When rhombohedral CdInSbTe [R3m] is calculated with r2SCAN+rVV10, the bulk modulus is 44 GPa.

When Ti5ZnIn4 [P4/mmm] is calculated with DFT-r2SCAN, the bulk modulus is 101 GPa.

When trigonal Ba2CaTe3 [P-3m1] is calculated with r2SCAN+rVV10, the bulk modulus is 35 GPa.

When Cr2Ni6Rh [Fmmm] is calculated with DFT-r2SCAN, the bulk modulus is 186 GPa.

When monoclinic Cs4AuHCl2 [P2/m] is calculated with DFT-PBEsol, the bulk modulus is 12 GPa.

We ran r2SCAN+rVV10 on orthorhombic Li2SiSe3 [Cmc21] and found that its bulk modulus is 34 GPa.

When monoclinic BaSnS2 [Pm] is calculated with PET-MAD-S 1.6 (machine-learned potential), the bulk modulus is 37 GPa.

We ran DFT-r2SCAN on NaCuAl2S4 [Pmn21] and found that its bulk modulus is 64 GPa.